First-principles data

At the MACE-MPA-0 (machine-learned potential) level, monoclinic Zn2HgCdMg4Se8 (Pm, #6) shows a cell volume of 433.8 Å³ and a number of formula units Z of 1.

At the r²SCAN level, tetragonal Ca4SSe3 (P4/mmm, #123) shows a cell volume (8 atoms) of 203.1 Å³.

At the r²SCAN level, monoclinic Fe2Th2Si2C (C2/m, #12) shows a cell volume of 241.8 Å³ and a number of atoms in the cell of 14.

According to GGA-PBEsol, fcc platinum has a cell volume of 59.89 Å³ and a number of atoms in the cell of 4.